Calculated properties

Q: What does r2SCAN, with independent particles give for Th4Ga3PtPd10La2O10 (space group Cmcm, #63) (gap: HSE06, wavelength: 193, period: 100, width: 30, height: 150)?
A: The n (film, λ = 193 nm) is 2.18 and the thin-film extinction coefficient (k) at λ = 193 nm is 1.14.